First-principles data

According to r²SCAN, bismuth ruthenium oxide (BiRuO4) [Cmcm, orthorhombic] has a magnetic moment per atom of 0.00 μ_B/atom.